First-principles data

| formula | space group | theory | orbital contribution μ_L to the moment of the most magnetic atom in r²SCAN [Bohr magnetons] |
|---|---|---|---|
| Cl2 Cr1 K1 | I4/mcm, tetragonal | r²SCAN with spin-orbit coupling in second variation | -0.007 |